Q: What does r2SCAN give for tetragonal Eu2Cu6P5 [I4/mmm]?
A: The d ln μ/d ln V of the magnetic moment μ is 0.06 and the K is 105 GPa.